Calculated properties

MnNi5S (manganese nickel sulfide) [P4/mmm, tetragonal]; r²SCAN; absolute value of the nuclear quadrupole coupling constant of sulfur: 2.75 MHz; highest NQR transition frequency for S: 1.38 MHz
Zn(OH)F [Pnma]; r²SCAN; absolute value of the nuclear quadrupole coupling constant of oxygen: 6.44 MHz; highest NQR transition frequency for O: 1.93 MHz; V_zz at the H nucleus: 4.04 ×10²¹ V/m²; EFG asymmetry parameter η at the H site: 0.01; absolute value of the nuclear quadrupole coupling constant of hydrogen: 0.279 MHz; highest NQR transition frequency for H: 0.210 MHz
RbBaAsI6 [P312, trigonal]; r2SCAN+rVV10; absolute value of the nuclear quadrupole coupling constant of barium: 31.0 MHz; highest NQR transition frequency for Ba: 15.5 MHz; V_zz at the As nucleus: 0.132 ×10²¹ V/m²; EFG asymmetry parameter η at the As site: 0.00; absolute value of the nuclear quadrupole coupling constant of arsenic: 0.991 MHz; highest NQR transition frequency for As: 0.495 MHz
CuMgAs2O7 [P2_1/c, monoclinic]; r2SCAN+U; absolute value of the nuclear quadrupole coupling constant of magnesium: 5.38 MHz; highest NQR transition frequency for Mg: 1.55 MHz
C14H14O2S2 [C2/c, monoclinic]; r2SCAN+rVV10; absolute value of the nuclear quadrupole coupling constant of sulfur: 46.4 MHz; highest NQR transition frequency for S: 24.6 MHz
KPt2S3 (potassium platinum sulfide) [R-3m, rhombohedral]; r²SCAN; absolute value of the nuclear quadrupole coupling constant of sulfur: 10.7 MHz; highest NQR transition frequency for S: 5.47 MHz
ordered K0.5Na0.5PbCl3 [R3, rhombohedral]; r2SCAN+rVV10; absolute value of the nuclear quadrupole coupling constant of sodium: 0.429 MHz; highest NQR transition frequency for Na: 0.215 MHz
Ni2ZnP2 (nickel zinc phosphide) [C2/m, monoclinic]; r²SCAN; absolute value of the nuclear quadrupole coupling constant of zinc: 24.0 MHz; highest NQR transition frequency for Zn: 7.09 MHz; V_zz at the P nucleus: 4.62 ×10²¹ V/m²; EFG asymmetry parameter η at the P site: 0.84
ordered Cs0.5Rb0.5YbP [P4mm, tetragonal]; r2SCAN+rVV10; absolute value of the nuclear quadrupole coupling constant of rubidium: 6.54 MHz; highest NQR transition frequency for Rb: 3.27 MHz
Mg2RuSi (magnesium ruthenium silicide) [P6_3/mmc, hexagonal]; r²SCAN; absolute value of the nuclear quadrupole coupling constant of ruthenium: 70.3 MHz; highest NQR transition frequency for Ru: 21.1 MHz; V_zz at the Si nucleus: 6.87 ×10²¹ V/m²; EFG asymmetry parameter η at the Si site: 0.00
La-Zn-In compound La3Zn2In2 [C2/m, monoclinic]; r²SCAN; absolute value of the nuclear quadrupole coupling constant of indium: 199 MHz; highest NQR transition frequency for In: 30.5 MHz
Ta-Nb-Ga compound Ta2Nb5Ga [I4/mmm, tetragonal]; r²SCAN; absolute value of the nuclear quadrupole coupling constant of gallium: 4.92 MHz; highest NQR transition frequency for Ga: 2.46 MHz
Cs4CuAgAs2 [C2/m]; r2SCAN+rVV10; absolute value of the nuclear quadrupole coupling constant of arsenic: 47.5 MHz; highest NQR transition frequency for As: 24.4 MHz
Ba3BiO6 (barium bismuth oxide) [R-3, rhombohedral]; r²SCAN; absolute value of the nuclear quadrupole coupling constant of oxygen: 3.90 MHz; highest NQR transition frequency for O: 1.13 MHz
Mg-Pt-Cu-Zn compound Mg3Pt3CuZn2 [P-62m, hexagonal]; r²SCAN; absolute value of the nuclear quadrupole coupling constant of copper: 23.1 MHz; highest NQR transition frequency for Cu: 11.5 MHz; V_zz at the Zn nucleus: 1.51 ×10²¹ V/m²; EFG asymmetry parameter η at the Zn site: 0.00; absolute value of the nuclear quadrupole coupling constant of zinc: 4.44 MHz; highest NQR transition frequency for Zn: 1.33 MHz
CsZn2PuBr8 (cesium zinc plutonium bromide) [R-3, rhombohedral]; r2SCAN+U; absolute value of the nuclear quadrupole coupling constant of zinc: 12.6 MHz; highest NQR transition frequency for Zn: 3.77 MHz